Calculated properties

According to PBEsol, Ru2CoPt4Cu (P4/mmm, no. 123) (-1.5% equibiaxial strain in (001)) has an average DOS within approximately ±0.2 eV of the Fermi level of 1.133 states/eV per atom, an electron spin polarization in an energy window around E_F of -6.42 %, a maximum spin magnetic moment on a single atom of 1.817 μB, a MAE density (easy axis if positive) of -1.403 MJ/m³, an orbital moment m_orb of the most strongly magnetic element of 0.040 μB and an E(ε) − E(0) of 8.009 meV atom⁻¹.
At the LDA level, Mg2Pt2ZnIn (P-4m2) shows an average DOS within approximately ±0.2 eV of the Fermi level of 0.406 states/eV per atom.
According to r2SCAN, the (1 1 0) surface plane of Zr5Ru (P4/mmm, no. 123) (9.2 Å thick) has an average DOS within approximately ±0.2 eV of the Fermi level of 1.118 states/eV per atom.
According to HSE12s, Ba3LaAu4 (P4/mmm, no. 123) has an average DOS within approximately ±0.2 eV of the Fermi level of 0.655 states/eV per atom.
At the LAK level, MnP-type iridium monosilicide (uniaxially strained by +3% along [010]) shows an average DOS within approximately ±0.2 eV of the Fermi level of 0.468 states/eV per atom.
According to rVV10, OsGaOCl4 (C2/m, no. 12) has an average DOS within approximately ±0.2 eV of the Fermi level of 0.402 states/eV per atom, an isotropic shear modulus μ (Hill approximation) of 22.54 GPa, a VRH Young's modulus of 56.90 GPa and a Poisson's ratio (Hill) of 0.262.
According to HSE06, B31 nickel monosilicide has an average DOS within approximately ±0.2 eV of the Fermi level of 0.181 states/eV per atom.
According to HSE06, MoIr3 (P6_3/mmc, no. 194) (uniaxially strained by +3% along [1-100]) has an average DOS within approximately ±0.2 eV of the Fermi level of 0.473 states/eV per atom, an E(ε) − E(0) of 21.19 meV atom⁻¹ and a uniaxial tensile stress (negative in compression) of 15.73 GPa.
According to r2SCAN, the (101) surface of Ca5Ag4Zn (P4/mmm) (10.7 Å film) has an average DOS within approximately ±0.2 eV of the Fermi level of 0.628 states/eV per atom.
According to LDA, YTi2S4I (P4/mmm) (-2% biaxial strain in the (001) plane) has an average DOS within approximately ±0.2 eV of the Fermi level of 0.686 states/eV per atom.
According to AM05, L12 NbRh3 has an average DOS within approximately ±0.2 eV of the Fermi level of 0.556 states/eV per atom and an avg. Fermi velocity v_F of 5.324 10⁵ m/s.
At the PBEsol level, tetragonal yttrium dicarbide (I4/mmm, no. 139) (uniaxially strained by -2% along [110]) shows an average DOS within approximately ±0.2 eV of the Fermi level of 0.246 states/eV per atom, an avg. Fermi velocity v_F of 9.507 10⁵ m/s, an E(ε) − E(0) of 4.704 meV atom⁻¹ and a uniaxial tensile stress (negative in compression) of -5.048 GPa.
At the optPBE-vdW level, Mo3GeSi5 (I4mm, no. 107) (+2% equibiaxial strain in (110)) shows an average DOS within approximately ±0.2 eV of the Fermi level of 0.129 states/eV per atom, an E(ε) − E(0) of 15.26 meV atom⁻¹ and a half-trace of the in-plane stress tensor (compression negative) of 8.303 GPa.
At the HSE06 level, a film with its surfaces parallel to the (0001) planes of Pt3Au2 (~12 Å slab cut parallel to {111} of the cubic parent structure, with Cu occupying the outermost Pt sites) shows an average DOS within approximately ±0.2 eV of the Fermi level of 0.268 states/eV per atom.
According to PBEsol, Nb5Mo3 (P4/mmm) has an average DOS within approximately ±0.2 eV of the Fermi level of 0.778 states/eV per atom, an isotropic shear modulus μ (Hill approximation) of 75.34 GPa, a VRH Young's modulus of 202.7 GPa, an elastic stiffness constant C11 of 383.6 GPa, an elastic stiffness constant C12 of 133.5 GPa and an elastic stiffness constant C13 of 140.6 GPa.
According to vdW-DF, the (11-20) surface plane of Ti4Ru (R-3m, no. 166) (6.6 Å thick) has an average DOS within approximately ±0.2 eV of the Fermi level of 1.577 states/eV per atom.